Formula & Space group & Method & AFM transition temperature T_N (as used in spin dynamics) [K] & Frequency of the highest-energy spin-wave excitations at 300 K [THz] & Magnon linewidth at the top of the spin-wave spectrum (300 K) [THz] \\
\hline
La2NiO4 & P42/ncm & UppASD on a fit to orders in HSE06 & 349 & 23.1 & 3.9 \\